Simulation summary

formula	symmetry	theory	peak forward tunnelling current [log₁₀ of A/cm²]	tunnelling resistance at zero bias [log₁₀ of Ω cm²]	tunnelling current at a reverse bias of 0.3 V [log₁₀ of A/cm²]
CsCu5S3	Pmma	Kwant, on bands from HSE06 with spin-orbit coupling	-1.08	-1.3	3.3